Computed values

monoclinic NbOBr2 (space group C2, monoclinic) | r2SCAN+rVV10 | G-modulus 23 GPa | E 56 GPa
HfFe3B2 (space group P6/mmm), no spin | PBE | G-modulus 99 GPa | E 264 GPa
ScCuSn (space group P63mc) | r2SCAN | G-modulus 62 GPa | E 152 GPa
tetragonal SrOs2As2 (space group I4/mmm, tetragonal), spin-unpolarized | r2SCAN | G-modulus 34 GPa | E 92 GPa
monoclinic KInP (space group C2/m, monoclinic) | r2SCAN+rVV10 | G-modulus 23.1 GPa | E 56.6 GPa
orthorhombic ordered Ni2Ge0.5Si0.5 (space group Pmc21, orthorhombic) | r2SCAN | G-modulus 58.9 GPa | E 161 GPa
ScMoF6 (space group Fm-3m) | r2SCAN | G-modulus 39 GPa | E 104 GPa
tetragonal KLiTe (space group P4/nmm, tetragonal) | r2SCAN | G-modulus 13 GPa | E 32 GPa
hexagonal LaTe (space group P63/mmc, hexagonal) | r2SCAN | G-modulus 25 GPa | E 66 GPa
orthorhombic VMnB (space group Cmcm, orthorhombic) | PBE | G-modulus 157 GPa | E 390 GPa
cubic CsSrCl3 (space group Pm-3m) | r2SCAN | G-modulus 12 GPa | E 30 GPa
tetragonal U2BC2 (space group I4/mmm, tetragonal) | r2SCAN | G-modulus 100 GPa | E 256 GPa
cubic Pd2ZnAl (space group Fm-3m, cubic) | r2SCAN | G-modulus 41 GPa | E 113 GPa
tetragonal PaFe2P2 (space group I4/mmm, tetragonal) | r2SCAN | G-modulus 138.2 GPa
DyPt2Ga (space group P63/mmc) | PBE | G-modulus 43.5 GPa | E 118 GPa
tetragonal Li4UO5 (space group I4/m, tetragonal) | r2SCAN+rVV10 | G-modulus 58 GPa | E 144 GPa